{"formula": "AgZnGa", "sg": "P3m1", "xc": "DFT (r2SCAN)", "energy above the ground-state hull [meV per atom]": 70, "cohesive energy (E_coh) [eV per atom]": 2.36, "Fermi-level density of states [per eV per atom]": 0.30, "bare Sommerfeld coefficient [mJ/(mol K²)]": 2.10, "density [g/cm^3]": 8.28}
{"formula": "Ba6AsTe2At3", "sg": "#12", "xc": "r²SCAN+rVV10", "energy above the ground-state hull [meV per atom]": 0.0, "Fermi-level density of states [per eV per atom]": 0.44, "bare Sommerfeld coefficient [mJ/(mol K²)]": 12.4, "density [g/cm^3]": 5.70, "energy of formation including the spin-orbit interaction [eV per atom]": -1.681}